Simulation summary

| crystal | symmetry | method | remark | result |
|---|---|---|---|---|
| WHfO4 | Cmmm | SevenNet-0 (machine-learned potential) | doubtful: it relaxed to a cell whose proportions differ from the given one's by over 8% | cell volume V (12 atoms) 150.6 Å³ |
| Hf2AgNi | Amm2 | r²SCAN+rVV10 | - | cell volume V (8 atoms) 141.9 Å³ |
| Cu2RhSc | I4/mmm | GGA-PBEsol | - | cell volume V 109.3 Å³; number of formula units Z 2 |
| LiRb2Ge3As | P213 | HSE | - | cell volume V (Z = 4) 842.8 Å³ |
| AgHg2InS4 | Cm | HSE06+D3 | - | cell volume V (Z = 2) 389.6 Å³ |
| GaAlO3 | Cmc21 | rVV10 | - | cell volume V (20 atoms) 206.6 Å³; volume per atom 10.33 Å³ |
| Tl2CuMg3Ca3 | P-62m | r²SCAN | - | cell volume V (Z = 1) 231.8 Å³ |
| Fe3Cr5Mn3Si5 | R3m | MACE-MPA-0 (machine-learned potential) | - | cell volume V (hexagonal axes) 539.7 Å³; number of atoms in the cell 48 |